Crystal  Space group  Theory  Net magnetic moment [μB/formula unit]
iron oxide (FeO2)  Ima2  r2SCAN  0.00